Computed values

* In2GaPBi2 (No. 119): r2SCAN meta-GGA volume per atom 32 Å³ per atom